vanadium(IV) telluride (P-3m1, no. 164) was studied in vdW-DF2, where its unit cell volume equals 89.55 Å³, its number of atoms in the cell equals 3 and its volume per atom equals 29.85 Å³.

Within GGA-PBEsol, LaFeGa<sub>3</sub> (I4mm, no. 107) is found to have a unit cell volume (10 atoms) of 188.4 Å³.

Y<sub>6</sub>SbAs<sub>2</sub>P<sub>3</sub> (C2/m, no. 12) was studied in r²SCAN, where its unit cell volume equals 590.9 Å³ and its number of atoms in the cell equals 24.

Within r2SCAN+D4, GaSe<sub>2</sub> (P2<sub>1</sub>, no. 4) is found to have a unit cell volume of 325.8 Å³ and a number of atoms in the cell of 12.

Within HSE, MoWSe<sub>6</sub> (C2/m, no. 12) is found to have a unit cell volume of 688.3 Å³, a number of formula units Z of 4 and a volume per atom of 21.51 Å³.

RbNiRhF<sub>6</sub> (P312, no. 149) was studied in r2SCAN+U, where its unit cell volume equals 149.5 Å³ and its number of formula units Z equals 1.

Within PET-MAD-S 1.6 (machine-learned potential), CsW2C6 (Fd-3m) is found to have a unit cell volume of 1490 Å³ and a number of atoms in the cell of 72.

Pb2SnS4 (Ama2) was studied in PET-MAD-S 1.6 (machine-learned potential), where its unit cell volume (Z = 4) equals 755.1 Å³ and its volume per atom equals 26.97 Å³.

NaInTe<sub>2</sub> (I4/mcm, no. 140) was studied in GGA-PBEsol, where its unit cell volume (Z = 4) equals 481.4 Å³.

Within r²SCAN, GdPb<sub>3</sub> (Pm-3m, no. 221) is found to have a unit cell volume (Z = 1) of 115.2 Å³.

BSb (P42/mnm) was studied in HSE, where its unit cell volume (Z = 4) equals 150.9 Å³.

Ba<sub>2</sub>CaFeO<sub>4</sub> (Pmmm, no. 47) was studied in SevenNet-0 (machine-learned potential), where its unit cell volume (8 atoms) equals 143.5 Å³ and its volume per atom equals 17.94 Å³.

Within r²SCAN, SrCaMoTe<sub>4</sub> (Cmme, no. 67) is found to have a unit cell volume of 886.8 Å³ and a number of formula units Z of 4.

TiCuB (P-3m1, no. 164) was studied in GGA-PBEsol, where its unit cell volume equals 68.08 Å³ and its number of formula units Z equals 2.

Within rev-vdW-DF2, PdWS<sub>2</sub>Se<sub>2</sub> (P2/m, no. 10) is found to have a unit cell volume (6 atoms) of 121.3 Å³.

Within r2SCAN+rVV10, LaPo2 (P4/nmm) is found to have a unit cell volume of 207.7 Å³ and a number of formula units Z of 2.

Within PET-OMAD-S (machine-learned potential), ScTi<sub>2</sub>N<sub>3</sub> (P-3m1, no. 164) is found to have a unit cell volume of 58.80 Å³, a number of atoms in the cell of 6 and a volume per atom of 9.799 Å³.

Within r²SCAN, BaAg<sub>2</sub> (P6/mmm, no. 191) is found to have a unit cell volume of 89.46 Å³ and a number of atoms in the cell of 3.

Within OFR2, MnRu<sub>2</sub>As (Fm-3m, no. 225) is found to have a unit cell volume of 213.6 Å³, a number of formula units Z of 4 and a volume per atom of 13.35 Å³.

Pd3Au (I4/mmm) was studied in r²SCAN, where its unit cell volume (8 atoms) equals 124.4 Å³.

SrPtH4 (Immm) was studied in GGA-PBEsol, where its unit cell volume equals 142.0 Å³ and its number of atoms in the cell equals 12.

CaPbLu2O5 (P21/m) was studied in r²SCAN, where its unit cell volume (18 atoms) equals 261.9 Å³.

monoclinic Pb3SSeTe (No. 8) was studied in PET-OMAD-S (machine-learned potential), where its unit cell volume equals 355.3 Å³ and its number of formula units Z equals 2.

Np<sub>2</sub>Rh<sub>2</sub>In (P4/mbm, no. 127) was studied in rVV10, where its unit cell volume equals 217.4 Å³ and its number of atoms in the cell equals 10.

Zn<sub>2</sub>STe (P3m1, no. 156) was studied in Stillinger-Weber (force field), where its unit cell volume equals 290.1 Å³ and its number of formula units Z equals 3.

Within r²SCAN, Ca<sub>2</sub>NiAuIn<sub>4</sub> (Amm2, no. 38) is found to have a unit cell volume of 360.8 Å³ and a number of atoms in the cell of 16.

Within BEEF-vdW, ZrTi5Te4 (Cmmm) is found to have a unit cell volume of 466.5 Å³ and a number of formula units Z of 2.

Within GGA-PBEsol, Mg<sub>3</sub>Ga<sub>3</sub>Si<sub>2</sub>SbO<sub>14</sub> (P321, no. 150) is found to have a unit cell volume of 254.8 Å³ and a number of formula units Z of 1.

Within r2SCAN+rVV10, CuCd(OH)<sub>4</sub> (P2<sub>1</sub>, no. 4) is found to have a unit cell volume (Z = 2) of 173.4 Å³ and a volume per atom of 8.670 Å³.

Pt3Au2 (P-3m1) was studied in HISS, where its unit cell volume (Z = 1) equals 79.76 Å³.

LuSeH (P-6m2, no. 187) was studied in GGA-PBEsol, where its unit cell volume (3 atoms) equals 44.89 Å³ and its volume per atom equals 14.96 Å³.

Ba<sub>2</sub>(NO<sub>3</sub>)(OH)<sub>3</sub> (P-62m, no. 189) was studied in rev-vdW-DF2, where its unit cell volume equals 158.2 Å³ and its number of atoms in the cell equals 12.